When monoclinic BiNiIn2AgSb (C2, no. 5) (at p = 8 GPa) is calculated with DFT (PBEsol), the volume is 19.6 Å³/atom. We ran GFN1-xTB (tight binding) on trigonal B2NP (P3m1, no. 156) (+3% equibiaxial strain in (10-10), other strain components zero) and found that its lowest optical phonon at the zone centre (negative if imaginary) is 273.6 cm⁻¹.